formula, space group, system, functional, remark, result
monoclinic Ge1 Si5 Sn6, Pm, "Ga substitutional on Si (Ga_{Si}) (site 3 of 5), 1-in-10 replacement", HISS, -, density of states within about 0.4 eV of the Fermi level 0.140 states/eV per atom
cubic hafnium oxide (110)/triclinic HZO (001) [baddeleyite (001)] heterojunction, -, -, r2SCAN+rVV10 with HSE06 band edges, -, valence offset (film less substrate) 0.17 eV; conduction offset (film less substrate) 0.24 eV
cubic Al1 Ba2 O6 Ru1, Fm3̄m, sheared by +1.5% between the [110] and [001] axes, HSE12, not the ground state, calculated band gap 2.48 eV
LuNbO4, P2/c, holes, r2SCAN+SOC, -, Seebeck coefficient at 300 K (doping 1e+18 per cm³) 615 μV/K; Seebeck coefficient at 300 K (doping 1e+19 per cm³) 418 μV/K; Seebeck coefficient at 300 K (doping 1e+20 per cm³) 232 μV/K; Seebeck coefficient at 300 K (doping 1e+21 per cm³) 110 μV/K
"F-43m BeTe(110) on P-4m2 AlInAs2(100) [zincblende (110)], fit 3", -, -, r2SCAN+rVV10, -, work of separation 0.58 J/m²; shortest distance across 2.23 Å; interface dipole -0.17 eV
triclinic F2 O4 V3, P1, -, r2SCAN+U, -, effective density of valence states at 300 K 2.1e+20 per cm³; distance to the next valence band of its spin 0.08 eV; distance to the valence top of the other spin 2.19 eV
monoclinic Bi1 Pd8 Pt2, C2/m, -, r²SCAN, -, calculated band gap 0.00 eV
K6TeBr4, Cmcm, -, r2SCAN+rVV10, -, "electrons per atom (filled shells, Br 4p) 5.8; band centre from the valence band top (filled shells, Br 4p) -3.25 eV"
Zn3AsP, P21/m, -, r²SCAN, -, bulk modulus 40 GPa
Y2Fe17C3, R-3m, -, r²SCAN, -, plasma frequency 2.13 eV; rms Fermi velocity 2.01 ×10⁵ m/s; resistivity times mean free path 25.0 ×10⁻¹⁶ Ω m²; lowest plasma frequency 2.02 eV; highest plasma frequency 2.35 eV; resistivity times mean free path along best axis 22.3 ×10⁻¹⁶ Ω m²
MgScO(BO3), Pnma, electrons, r2SCAN+SOC, -, Seebeck coefficient at 900 K (doping 1e+18 per cm³) -757 μV/K; Seebeck coefficient at 900 K (doping 1e+19 per cm³) -558 μV/K; Seebeck coefficient at 900 K (doping 1e+20 per cm³) -360 μV/K; Seebeck coefficient at 900 K (doping 1e+21 per cm³) -164 μV/K
orthorhombic Cs2 O2 Pd1 Rb1, Pnnm, -, r2SCAN+rVV10, -, electron mass (along a) 7.1 m_e; electron mass (along c) 9.6 m_e